r²SCAN run on RbY3F10(110) surface (No. 225), outermost layer F (out of 5 F), subsurface 2 F, 2 Y, 4 F (out of 5 F) and Rb2Y2F6, from the bulk band edges finished: surface electron affinity χ = 0.2 eV
HSE run on Bi2GeO5(310) surface (No. 36), outermost layer O, subsurface O, from the bulk band edges finished: surface electron affinity χ = 3.5 eV
r2SCAN+rVV10 run on emplectite (BiCuS2), (102) facet, outermost layer S, subsurface 2 Cu, from the bulk band edges finished: surface electron affinity χ = 4.3 eV
r²SCAN run on SiC (P63mc), (10-10) surface, ending in SiC (out of Si5C5) over Si4C4 (out of Si5C5) and Si6C6, from the bulk band edges finished: surface electron affinity χ = 3.5 eV; vs lab value: SiC (4H, P63mc): surface electron affinity = 3.1 eV
r²SCAN run on Sr3Cu2Fe2O5S2(101) surface (No. 139), outermost layer a half-occupied layer of Sr, subsurface O, from the bulk band edges finished: surface electron affinity χ = 2.3 eV
r2SCAN+rVV10 run on KZnSb(10-10) surface (No. 194), outermost layer Zn (out of ZnSb), subsurface Sb (out of ZnSb) and 2 K, from the bulk band edges finished: surface electron affinity χ = 1.9 eV
r2SCAN+U+rVV10 run on Rb2WBr6(001) surface (No. 12), outermost layer RbBr3, subsurface W, from the bulk band edges finished: surface electron affinity χ = 4.6 eV
r2SCAN+D3(BJ) run on MgLa2ZrO6 (P21/c), (010) surface, 8.6 Å film finished: surface electron affinity χ = 1.9 eV
HISS run on RbLi2F3 (Immm), (100) surface, 9.6 Å film finished: surface electron affinity χ = 0.7 eV
r²SCAN run on Ag3PTe4(100) surface (No. 31), 8.7 Å film finished: surface electron affinity χ = 3.6 eV
WC run on ordered Hg0.5Zn0.5Se0.25Te0.75(11-20) surface (No. 156), 10.9 Å film finished: surface electron affinity χ = 4.3 eV
r2SCAN+U run on CaNiP2O7 (P-1), (100) surface, ending in O over O and O, from the bulk band edges finished: surface electron affinity χ = 3.1 eV
r²SCAN run on Ba4Zr3O10 (I4/mmm), (001) surface, ending in O over Ba, from the bulk band edges finished: surface electron affinity χ = 0.3 eV
r²SCAN run on HfS2 (Fd-3m), (111) surface, ending in half a plane of Hf over 4 S, from the bulk band edges finished: surface electron affinity χ = 3.8 eV
r²SCAN run on KMnCl3 (P21/m), (010) surface, 7.8 Å film (remark: not the ground state) finished: surface electron affinity χ = 2.7 eV
HSE run on wolframite-type ScNbO4 (P2/c), (001) surface, ending in O over O and ScNb, from the bulk band edges finished: surface electron affinity χ = 3.1 eV